First-principles data

* CrB-type SrSi [Cmcm]: optB88-vdW (remark: doubtful) Fermi velocity averaged over the Fermi surface 3.918 10⁵ m/s